DFT results

Crystal & Symmetry & Method & Result \\
\hline
MoCd4 & Im-3m & WC & unit-cell volume (10 atoms) 256.7 Å³ \\
Mo$_2$Si$_3$C$_5$ & Imm2 & PBEsol & cell volume 226.9 Å³; number of formula units Z 2; volume per atom 11.35 Å³ \\